Calculated properties

r²SCAN+rVV10 gives triclinic Cl2F5Sb (P-1, no. 2) a mean electron effective mass of 1.50 m_e.